Crystal & Space group & Case & Method & Remark & Result \\
\hline
AgSn$_{2}$GeAs$_{4}$ & I-42m, tetragonal & V$_{\mathrm{Ag}}$ (q = 0) center, 32-atom host supercell & r²SCAN & - & mean radial displacement of the defect's first coordination shell (positive outward) -0.210 angstrom; maximum atomic displacement in the host lattice 0.224 angstrom \\
CaSO$_{4}$·2H$_{2}$O gypsum & - & - & r²SCAN+rVV10 & - & F$_{vib}$ including zero-point energy at 50 K 160 meV atom⁻¹; F$_{vib}$ including zero-point energy at 100 K 159 meV atom⁻¹; F$_{vib}$ including zero-point energy at 200 K 152 meV atom⁻¹; F$_{vib}$ including zero-point energy at 298 K 139 meV atom⁻¹; F$_{vib}$ including zero-point energy at 600 K 72 meV atom⁻¹; F$_{vib}$ including zero-point energy at 1000 K -61 meV atom⁻¹ \\
TiTaW4 & F-43m & - & GGA-PBEsol & - & formation energy 0.0 eV atom⁻¹ \\
EuBr$_{2}$·H$_{2}$O & Pnma, orthorhombic & - & r²SCAN & - & energy above the convex hull 0.0 meV atom⁻¹; cohesive energy per atom 3.78 eV atom⁻¹; density ρ 4.90 g/cm³ \\
HoAsO$_{4}$ & I4$_{1}$/amd, tetragonal & V$_{\mathrm{O}}$ center & HSE & further charges may be stable; 4f levels left out & (0/2+) level relative to the valence band maximum 2.23 eV; (0/2+) level's depth below the conduction band minimum 3.85 eV \\
YAlSn & P-6m2, hexagonal & - & HSE & without LO-TO splitting & ω$_{max}$(Γ) 332 cm⁻¹ \\
Sr$_{2}$EuV$_{2}$O$_{8}$ & R-3m, rhombohedral & - & r²SCAN shifted to the HSE06 gap & - & calculated blueshift of the absorption onset from the bandgap 0.00 eV; direct absorption edge (α = 10 μm⁻¹) 1.79 eV; direct contribution to the absorption coefficient at 589 nm 23 per μm; ideal solar cell efficiency for a 0.5 μm thick absorber with direct absorption only 22.1 % \\
BaMg2SbBi & P3m1 & - & PET-OMAD-S (machine-learned potential) & - & K$_{0}$ 36 GPa \\